Computed values

With DFT-HSE06, we obtain for AlAs₃O₉ [Cc, #9] an electronic permittivity of 2.85, a refractive index of 1.69, a birefringence of 0.017, a reflectance below the gap of 0.066 and an electronic polarisability of 15.4 Å³ per formula unit. With DFT-HSE06, we obtain for ScLiS₂ [R-3m, #166] an electronic permittivity of 5.77, a refractive index of 2.40, a birefringence of 0.274, a reflectance below the gap of 0.170 and an electronic polarisability of 10.5 Å³ per formula unit. Calculations on BiMgCa₂Sb [Cmc2₁, #36] with DFT-HSE06 yield an electronic permittivity of 10.2, a refractive index of 3.20, a birefringence of 0.051, a reflectance below the gap of 0.274 and an electronic polarisability of 27.1 Å³ per formula unit. Calculations on VCuF₆ [P-1, #2] with DFT-HSE06 yield an electronic permittivity of 2.62, a refractive index of 1.62, a birefringence of 0.052, a reflectance below the gap of 0.056 and an electronic polarisability of 8.11 Å³ per formula unit. With DFT-HSE06, we obtain for V2Si2O7 [P-1] an electronic permittivity of 3.54, a refractive index of 1.88, a birefringence of 0.125, a reflectance below the gap of 0.094 and an electronic polarisability of 13.0 Å³ per formula unit. Calculations on HfGd₂O₅ [Cmcm, #63] with r2SCAN and HSE06 yield an electronic permittivity of 3.48, an ionic permittivity of 8.63, a refractive index of 1.87, a birefringence of 0.038, a reflectance below the gap of 0.091 and an electronic polarisability of 13.8 Å³ per formula unit. Calculations on SrMo₂O₁₆P₄ [P2₁/c, #14] with DFT-HSE06 yield an electronic permittivity of 3.07, a refractive index of 1.75, a birefringence of 0.045, a reflectance below the gap of 0.075 and an electronic polarisability of 28.6 Å³ per formula unit. With DFT-HSE06, we obtain for Bi₃O₄Br [Pnna, #52] an electronic permittivity of 4.97, a refractive index of 2.23, a birefringence of 0.051, a reflectance below the gap of 0.145 and an electronic polarisability of 21.6 Å³ per formula unit.